Computed values

| formula | case | theory | largest long-time local moment (z component, paramagnetic DMFT) [μ_B] |
|---|---|---|---|
| monoclinic sodium nickelate | double counting: following, bands: r2scan, kelvin: 600 | r2SCAN+DMFT at 600 K, paramagnetic | 0.98 |